Calculated properties

When LaYCN2O2 (space group P3m1, No. 156) is calculated with HSE06, the calculated band-gap energy is 5.17 eV.

When SrYbH2Cl2 (space group P4mm, No. 99) is calculated with HSE06, the calculated band-gap energy is 2.64 eV.

We ran HSE06 on Cu2MnSnTe2S2 (space group C2) and found that its calculated band-gap energy is 0.97 eV.

We ran r²SCANh on Pb3HgTe4 (space group R3m, No. 160) and found that its calculated band-gap energy is 1.10 eV.